{"formula": "CsUNbO6", "sg": "P21/c", "xc": "DFT (r2SCAN)", "modulus of rigidity (G) [GPa]": 17, "Young's modulus (Y) [GPa]": 44}
{"formula": "GeSSe", "sg": "P3m1, no. 156", "case": "2D sheet, 2 ML", "xc": "PET-OMat-S+D3(BJ) (machine-learned potential)", "cleavage energy [J/m2]": 0.36}
{"formula": "ordered WSe₁.₅S₀.₅", "sg": "Cm, no. 8", "case": "ε_biax = +2.4% in the (001) plane", "xc": "HSE06@PBE", "calculated electronic band gap [eV]": 1.14}
{"formula": "MnP-type NiGe", "xc": "DFT (r2SCAN)", "E_form [eV per atom]": -0.28}
{"formula": "CdHfO₃", "sg": "R32, no. 155", "xc": "DFT (r2SCAN)", "cell volume per atom [A^3/atom]": 13.1}
{"formula": "Na₃Gd₃Hg₂O₈", "sg": "C2/m, no. 12", "xc": "DFT (r2SCAN)", "E_form [eV per atom]": -2.33}
{"formula": "VOBrCl", "sg": "C2, no. 5", "xc": "r2SCANh", "Eg (r2SCANh) [eV]": 2.62, "offset of the lowest direct bandgap above the fundamental bandgap with the r2SCANh hybrid functional [eV]": 0.00}
{"formula": "ordered Mg₀.₅Zn₀.₅O", "sg": "R-3m, no. 166", "case": "ε_biax = +1.5% in the (11-20) plane", "xc": "DFT (PBEsol)", "remark": "without LO-TO splitting", "highest optical phonon frequency at Γ [cm⁻¹]": 522}